Simulation summary

At the r2SCAN+rVV10 shifted to the HSE06 gap level, monoclinic Rb2La2NpS6 [#12] shows an onset of direct absorption at 1 per μm of 2.91 eV, a calculated onset above band gap of 0.10 eV, an onset of direct absorption at 10 per μm of 3.85 eV, a direct absorption at 589 nm of 0.00 per μm and an efficiency of an ideal solar cell 0.5 μm thick by direct absorption of 4.0 %.
At the r2SCAN+rVV10 level, tetragonal SrBi2Cu2O4Se2 [#139] shows an interband ε2 (3 eV) of 1.2 and an interband ε2 (5 eV) of 6.0.
At the HSE06 level, trigonal Mg6Mo2O9 [#162] shows a largest atomic moment of 1.55 μB and a magnetisation of 0.00 T.
At the r2SCAN level, monoclinic Ag2Cr3NbS8 [#5] shows a net magnetic moment of 0.6 μB/atom.
According to r2SCAN+U, orthorhombic Sr2YCu2MnO7 [#46] has an elastic constant (C44) of 69.3 GPa, an elastic constant (C55) of 51.3 GPa and an elastic constant (C66) of 51.1 GPa.
At the r2SCAN+rVV10 level, monoclinic TlPdBr3 [#15] shows a mean electron effective mass of 0.62 m_e.
At the r2SCAN+rVV10 with HSE06 band edges level, O on Cl's site in AlICl6 [P21] (site 2a at 0.19 0.81 0.95, in equilibrium with the phases into which the crystal would decompose) shows a formation energy with Fermi level in mid gap of 1.10 eV.
At the r2SCAN+U level, MgGaMoO4 [Imma] (at 300 K) shows a lattice thermal conductivity of 31 W/(m K), an isotopically pure lattice thermal conductivity of 32 W/(m K), a lattice thermal conductivity in 100 nm grains of 13 W/(m K), a lattice thermal diffusivity of 11 mm²/s, an isochoric heat capacity of 2.80 MJ/(m³ K) and a heat capacity weighted anharmonic linewidth percent of frequency of 0.73.
At the optB88-vdW level, orthorhombic Cs2HgCl4 (caesium tetrachloromercurate) [#62] shows an isotropic shear modulus of 3.58 GPa, an isotropic Young's modulus of 9.86 GPa, an isotropic Poisson's ratio of 0.379, an elastic constant C11 of 35.9 GPa, an elastic constant C12 of 9.4 GPa and an elastic constant C13 of 7.9 GPa.
At the r2SCAN+rVV10 level, CsAuUS3 [Cmcm] shows a site moments (U) of 1.95 μB.
According to r2SCAN+rVV10, PdZrF8 [Cccm] has a density of 3.79 g/cm³, an energy above competing phases of 85 meV/atom and a cohesive energy of 4.41 eV/atom.
According to r2SCAN, tetragonal Mg2Pd9Zn [#123] has a plasma frequency of 5.14 eV, a rms Fermi velocity of 3.99 ×10⁵ m/s, a resistivity times mean free path of 9.24 ×10⁻¹⁶ Ω m², a lowest plasma frequency of 4.83 eV, a highest plasma frequency of 5.29 eV and a resistivity times mean free path along best axis of 8.93 ×10⁻¹⁶ Ω m².
According to r2SCAN, CrCoIr2 [Pmm2] has a resistivity times mean free path along worst axis of 11.7 ×10⁻¹⁶ Ω m² and a spin polarisation of current of -16 %.
At the r2SCAN with HSE06 band edges level, interstitial H in GeSi3O8 [P3221] (in the growth that favours it most) shows a formation energy with Fermi level at valence band top (charge 0) of 2.61 eV and a formation energy with Fermi level at valence band top (charge -1) of 7.08 eV.
According to r2SCAN+rVV10 with HSE06 band edges, S substituting for O in CdI2-type nickel(IV) oxide (atomic chemical potentials pinned by the products of host decomposition) has a formation energy with Fermi level in mid gap of 7.42 eV.
At the r2SCAN0 level, trigonal Bi2STeCl2 [#156] shows a calculated widest gap near the Fermi level of 2.328 eV and a calculated gap between filled and empty levels of 2.328 eV.
According to r2SCAN with spin–orbit coupling, Rb3BAs2 [C2/c] has a valence spin splitting of 0.00 meV, a valence spin splitting coefficient α of 0.00 eV Å, a conduction spin splitting of 0.00 meV and a conduction spin splitting coefficient α of 0.00 eV Å.
According to r2SCAN, tetragonal Y4UAs5 [#87] has a sizes of spin moments (with spin-orbit coupling, U) of 2.02 μB and a net spin moment (with spin-orbit coupling) of 2.34 μB per formula unit.
At the r2SCAN level, hexagonal CaPd6Al4 [#187] shows an absorption of a small sphere in water (400 to 700 nm) of 21 μm²/μm³ and an absorption of a small sphere in water (700 to 1350 nm) of 5.4 μm²/μm³.
According to r2SCAN+rVV10 with HSE06 band edges, a S antisite on the Cl site in monoclinic InSb2S4Cl [#12] has a transition level above valence band (0/-1) of 0.01 eV and a transition level below conduction band (0/-1) of 2.19 eV.
At the HSE06 level, tetragonal SiS2 (silicon(IV) sulfide) [#137] shows a calculated least direct gap of 3.23 eV, a density of 2.11 g/cm³ and an energy above competing phases of 98 meV/atom. Experiment gives SiS2 (orthorhombic, Ibam) a density of 2.02 g/cm³.
At the r2SCAN+rVV10 level, orthorhombic Rb4AtBr3 [#65] shows a distance to the next valence band of 0.17 eV.
According to r2SCAN+U shifted to the HSE06 gap, orthorhombic BaYZn3CoO7 [#36] has a refractive index at long wavelengths of 1.94, an electronic permittivity of 3.76, a refractive index at 589 nm of 2.00, a birefringence at long wavelengths of 0.022, a birefringence at 589 nm of 0.026 and a Abbe number of 19.
According to HSE06, H in an interstitial position in orthorhombic BaYCuSe3 [#63] has a transition level above valence band (+1/-1) of 1.28 eV and a transition level below conduction band (+1/-1) of 0.50 eV.